r2SCAN meta-GGA gives Ca2MgSnN [P4/mmm] a volume of the unit cell (5 atoms) of 105.7 Å³. HSE06+D3 gives K3DyAs2S8 [C2/c, no. 15] a unit cell volume of 1427 Å³ and a number of atoms in the cell of 56. r2SCAN meta-GGA gives SrFe2O4 [P21, no. 4] a conventional cell volume of 411.0 Å³ and a number of atoms in the cell of 28. r2SCAN+rVV10 gives WNi3P4 [C2/m] a unit cell volume of 406.1 Å³ and a number of atoms in the cell of 32. r2SCAN+rVV10 predicts that AlV3O9 [C2/c, no. 15] has a volume of the unit cell of 741.0 Å³, a number of formula units Z of 4 and a volume per atom of 14.25 Å³. PET-OMat-S (machine-learned potential) gives Ni2AgCu2 [I4mm, no. 107] a unit cell volume of 125.5 Å³ and a number of atoms in the cell of 10. r2SCAN-L predicts that Mg2TeSe [P4/mmm, no. 123] has a unit cell volume of 92.71 Å³ and a number of atoms in the cell of 4. vdW-DF gives ScIn4N5 [I-4m2] a cell volume of 333.6 Å³ and a number of formula units Z of 2. HSE06 hybrid DFT predicts that CuBeGa2Si3BN8 [Pc, no. 7] has a volume of the unit cell (32 atoms) of 294.4 Å³. rVV10 gives 2H-tungsten diselenide a conventional cell volume of 128.2 Å³, a number of formula units Z of 2 and a volume per atom of 21.37 Å³. HSE06 hybrid DFT gives Co5Ni [P4/mmm, no. 123] a conventional cell volume (Z = 1) of 67.82 Å³. r2SCAN meta-GGA gives HgZnSeTe [Pmn21] a cell volume V (8 atoms) of 228.5 Å³.